We ran LDA on ThSi2-type yttrium disilicide (remark: doubtful: it includes the strain energy of another functional's geometry) and found that its formation energy is -0.63 eV per atom.

When GeRu<sub>4</sub>TiZn<sub>2</sub> (space group P4/mmm) is calculated with AM05, the volume is 13.4 A^3/atom.

When Pt<sub>2</sub>S<sub>10</sub>VZr<sub>2</sub> (space group P-3m1) is calculated with PBEsol+DMFT, the maximum long-time d-shell magnetic moment in the paramagnetic phase is 1.206 Bohr magnetons, the largest instantaneous d-shell magnetic moment is 2.037 Bohr magnetons and the quasiparticle mass renormalization is 2.070.

When Si<sub>0.46</sub>Sr<sub>0.25</sub>B<sub>0.22</sub>Mg<sub>0.07</sub>O<sub>0.75</sub>N<sub>0.54</sub> glass is calculated with r²SCAN (remark: a learned potential made the glass), the zero-frequency dielectric constant is 8.787.

When Ga<sub>2</sub>NSc<sub>6</sub> (space group Fm-3m) is calculated with r²SCAN, the formation energy is -0.85 eV per atom.

When CrMnS<sub>4</sub> (space group C2/m) is calculated with r2SCAN+rVV10, the net moment μ<sub>net</sub> of the free-standing layer is 5.15 μB per formula unit, the out-of-plane distance between a layer's outermost nuclei is 2.74 Å, the bulk interlayer spacing is 5.33 Å and the d<sub>min</sub> (interlayer, atom to atom) is 3.31 Å.

We ran r²SCAN on AuPt<sub>4</sub>Sb<sub>3</sub>Sr<sub>2</sub> (space group P-4m2) and found that its average Bader volume of Sr is 18.9 Å³, its average Bader volume of Pt is 25.1 Å³, its average Bader volume of Au is 22.5 Å³ and its average Bader volume of Sb is 22.5 Å³.

When the point defect F<sub>O</sub> in Ga<sub>4</sub>O<sub>15</sub>Sr<sub>6</sub>Y<sub>2</sub> (space group C2) (site 4c at 0.07 0.64 0.69, in the growth that favours it most) is calculated with r2SCAN with HSE06 band edges, the midgap formation energy is -0.17 eV.

We ran r²SCAN on B<sub>2</sub>In<sub>2</sub>MgO<sub>6</sub> (space group P-1) (at 600 K) and found that its median group velocity of heat-carrying phonons along the direction of highest thermal conductivity is 2.0 km s⁻¹ and its median heat-carrier lifetime in the most thermally conductive direction is 2.5 ps.

When α-vanadium pentoxide (space group Pmmn) is calculated with r2SCAN+rVV10, the a-axis thermal pressure coefficient at 300 K is 0.97 MPa/K, the compressive thermal stress along b per unit temperature rise in a fixed cell at 300 K is 1.3 MPa/K and the c-axis thermal pressure coefficient at 300 K is 1.7 MPa/K.

When GeSi6C (space group P-42m) is calculated with HSE06 (remark: doubtful: it includes the strain energy of another functional's geometry), the formation energy is 0.20 eV per atom.

When YTlSSe (space group P-6m2) is calculated with r²SCAN, the lowest zone-center optical phonon frequency (negative if imaginary) is 33.10 1/cm, the direction-averaged optical dielectric constant is 6.899, the static refractive index n(0) averaged over directions is 2.627 and the refractive index difference n<sub>e</sub> − n<sub>o</sub> is 0.129.

When InNi<sub>2</sub>Ta (space group Fm-3m) is calculated with r²SCAN (remark: metallic, and in good metals electrons carry most of the heat), the PBEsol Wiedemann-Franz electronic thermal conductivity κ<sub>el</sub> at 300 K is 16 W m-1 K-1, the K/μ is 3.06, the longitudinal sound velocity is 4.83 km s⁻¹, the transverse speed of sound is 2.31 km s⁻¹, the Debye-averaged speed of sound is 2.59 km s⁻¹, the Debye temperature (Θ<sub>D</sub>) is 318 K and the minimum lattice thermal conductivity κ<sub>min</sub> is 0.89 W m-1 K-1.

When p-type transport in HfPt<sub>4</sub>Sb<sub>4</sub>Ti<sub>2</sub> (space group I-42m) is calculated with r2SCAN + SOC (remark: The undoped crystal's own electrons and holes change the coefficient by 10 μV/K or more up to 10¹⁹ per cm³ at 900 K, and the second set's often at heavier doping and lower temperature too. Those values hang on the gap, and on giving electrons and holes the same relaxation time. HSE06 gives these bands a gap of 1.36 eV), the thermopower at 900 K for a doping level of 1e+18 cm⁻³ is 270 μV/K, the thermopower at 900 K for a doping level of 1e+19 cm⁻³ is 542 μV/K, the thermopower at 900 K for a doping level of 1e+20 cm⁻³ is 367 μV/K and the thermopower at 900 K for a doping level of 1e+21 cm⁻³ is 181 μV/K.

When the CaO/InAlAs<sub>2</sub> insulator-semiconductor interface is calculated with dielectric-dependent PBE0 (remark: a learned potential made the glass; this method failed its lab check), the computed band gap of the dielectric is 4.768 eV.

We ran r2SCAN+U on potassium vanadyl phosphate (space group P2<sub>1</sub>2<sub>1</sub>2<sub>1</sub>) and found that its magnetisation μ<sub>0M</sub> is 0.099 T.

We ran GW (G₀W₀@r2SCAN) on Al2S3 (space group I41md) and found that its computed lowest direct bandgap is 5.094 eV. Measurements on Al2S3 (α, P61) find a band gap of 4.1 eV (300 K).

When PbTa<sub>2</sub> (space group I4/mmm) (-2.4% biaxial strain in the (110) plane) is calculated with HSE06, the computed band gap E<sub>g</sub> is 0.00 eV.

When hexagonal CdSe(10-10) covered by cubic LaS(100) is calculated with r2SCAN+rVV10, the shortest nearest-neighbour distance across the interface is 2.99 Å and the interfacial dipole energy is -2.52 eV.

We ran r²SCAN on LaPd<sub>6</sub>Sn (space group P4/mmm) and found that its computed band gap E<sub>g</sub> is 0.00 eV.

When SrCu2Ga (space group P63/mmc) is calculated with r²SCAN, the interband ε<sub>2</sub> at 3 eV is 3.3 and the interband ε<sub>2</sub> at 5 eV is 5.1.

We ran r2SCAN + SOC on p-type transport in BaPt (space group P6<sub>3</sub>/mmc) (remark: The undoped crystal's own electrons and holes change the coefficient by 10 μV/K or more up to 10²¹ per cm³ at 300 K, up to 10²¹ at 600 K and up to 10²¹ at 900 K, and the second set's often at heavier doping and lower temperature too. Those values, of which some even have their sign reversed, hang on the overlap, and on giving electrons and holes the same relaxation time. HSE06 gives these bands no gap) and found that its thermopower at 900 K for a doping level of 1e+18 cm⁻³ is -15 μV/K, its thermopower at 900 K for a doping level of 1e+19 cm⁻³ is -14 μV/K, its thermopower at 900 K for a doping level of 1e+20 cm⁻³ is -11 μV/K and its thermopower at 900 K for a doping level of 1e+21 cm⁻³ is 28 μV/K.

When O<sub>9</sub>Pb<sub>3</sub>TiZr<sub>2</sub> (space group Cm) is calculated with r²SCAN (remark: signs depend on the cell's orientation), the piezo constant e31 is 2.59 C/m², the piezo constant e32 is -0.46 C/m², the piezo constant e33 is -4.74 C/m² and the piezo constant e35 is 1.52 C/m².

When cubic ZnS(110) covered by L12 TmIn<sub>3</sub>(110) is calculated with r2SCAN+rVV10, the shortest nearest-neighbour distance across the interface is 2.58 Å and the interfacial dipole energy is -0.879 eV.

When Sc3Se4 (space group Cmmm) is calculated with r²SCAN, the intraband plasma frequency Ω<sub>p</sub> is 3.4 eV, the rms Fermi velocity √⟨v_F²⟩ is 0.59 ×10⁶ m/s, the N(E<sub>F</sub>) for both spins is 0.29 per eV per atom, the electron–phonon mass-enhancement parameter λ is 0.23, the transport electron-phonon coupling constant is 0.30 and the phonon energy at which the cumulative transport electron-phonon coupling reaches half its total is 21 meV.

We ran PBEsol on Hg<sub>2</sub>Mg<sub>2</sub>STe<sub>3</sub> (space group R3m) and found that its volume is 31.4 A^3/atom.

When the point defect I<sub>Se</sub> in pyrite-type MgSe<sub>2</sub> (in the growth that favours it most) is calculated with r2SCAN with HSE06 band edges, the midgap formation energy is 2.08 eV.

We ran r2SCAN + SOC on CuNbS<sub>3</sub> (space group Pnma) (remark: The undoped crystal's own electrons and holes change the coefficient by 10 μV/K or more up to 10¹⁹ per cm³ at 600 K and up to 10²⁰ at 900 K, and the second set's often at heavier doping and lower temperature too. Those values hang on the gap, and on giving electrons and holes the same relaxation time. r2SCAN usually makes a gap too narrow) and found that its S (undoped, 300 K) is 191 μV/K, its S (undoped, 600 K) is 96 μV/K and its S (undoped, 900 K) is 57 μV/K.

We ran r2SCAN+U+rVV10 on Cl<sub>8</sub>MoRbTl<sub>2</sub> (space group P2/m) and found that its V<sub>zz</sub>(Rb) is 2.68 ×10²¹ V/m², its electric field gradient asymmetry η at the rubidium nucleus is 0.78, its magnitude of the Rb quadrupole coupling constant is 8.66 MHz, its frequency of the uppermost Rb NQR line is 4.75 MHz, its V<sub>zz</sub>(Tl) is 8.25 ×10²¹ V/m² and its electric field gradient asymmetry η at the thallium nucleus is 0.93.

We ran r2SCAN with HSE06 band edges on a Tm dopant on a Cu site in chalcopyrite GaCuSe2 (in the growth that favours it most) (remark: further charges may be stable) and found that its midgap formation energy is 2.39 eV.

When S<sub>4</sub>Se<sub>4</sub>Sn<sub>3</sub>Ta (space group P3m1) is calculated with r²SCAN, the mean density of states in a window of roughly ±0.4 eV centred on E<sub>F</sub> is 0.240 states/eV per atom.

When HgS<sub>3</sub>Zn<sub>2</sub> (space group Fdd2) is calculated with r²SCAN, the frequency ω of the strongest infrared-active mode is 239 1/cm, the maximum IR mode intensity is 510 km/mol, the summed IR intensity ΣI_IR is 1837 km/mol and the highest infrared-active longitudinal optical mode frequency is 338 1/cm.